DFT results

K3Ta2BiO9 [P-3m1], ε_biax = +2.25% in the (0001) plane | HSE06 hybrid DFT | lowest q = 0 optical phonon frequency ν_opt (minus sign if imaginary): 96.86 cm^-1
Ba4Y3LuO10 [Cm], ε_biax = -2% in the (010) plane | DFT (PBEsol) | lowest q = 0 optical phonon frequency ν_opt (minus sign if imaginary): 65.11 cm^-1 | ε_∞ (isotropic average): 4.107 | directionally averaged long-wavelength refractive index: 2.027